Calculated properties

formula, symmetry, method, result
Re5Os2B4, No. 166, r²SCAN, "unit-cell volume (hexagonal axes, 33 atoms) 383.1 Å³"
Pd2Au3Zn4, C2/m, r²SCAN, volume of the unit cell (18 atoms) 272.2 Å³
Cs2GeCl6, No. 225, MACE-MPA-0 (machine-learned potential), unit cell volume 1205 Å³; number of atoms in the cell 36
SrRu2Ge2, No. 139, vdW-DF2, cell volume (10 atoms) 213.3 Å³